Simulation summary

[PET-MAD-S 1.6 (machine-learned potential)] monoclinic Zr3TiPt4Si4 in Pm: cell volume = 192.0 Å³, number of atoms in the cell = 12, volume per atom = 16.00 Å³
[DFT (PBEsol)] TiTaRu2 in P4/mmm: conventional cell volume (4 atoms) = 59.06 Å³
[DFT-LDA] rhombohedral Pb4CdSTe4 in R-3m: cell volume (hexagonal axes) = 899.2 Å³, number of formula units Z = 3
[DFT (PBE)] trigonal AgCoNiAl3 in P3m1: volume of the conventional unit cell = 80.49 Å³, number of formula units Z = 1, volume per atom = 13.42 Å³
[DFT (PBEsol)] trigonal Ti5VC3N3 in P3m1: volume of the unit cell = 112.9 Å³, number of atoms in the cell = 12
[PET-OMAD-S (machine-learned potential)] orthorhombic In5As2Sb3 in Imm2: unit cell volume = 638.4 Å³, number of formula units Z = 2
[DFT (PBEsol)] tetragonal KLiMgSe2 in I-4m2: unit cell volume = 244.2 Å³, number of formula units Z = 2
[DFT (PBE)] hexagonal YNi in P63/mmc: unit-cell volume = 84.08 Å³, number of atoms in the cell = 4
[r2SCAN meta-GGA] orthorhombic CaAu in Pnma: volume of the conventional unit cell (Z = 4) = 200.8 Å³
[MACE-MPA-0 (machine-learned potential)] tetragonal YScAs in P4/nmm: conventional cell volume = 133.8 Å³, number of formula units Z = 2
[DFT (PBEsol)] monoclinic Pd2In3 in C2/m: unit cell volume (Z = 2) = 196.2 Å³, volume per atom = 19.62 Å³
[HSE06 hybrid DFT] Mg2NF in Fd-3m: volume of the unit cell = 703.7 Å³, number of formula units Z = 16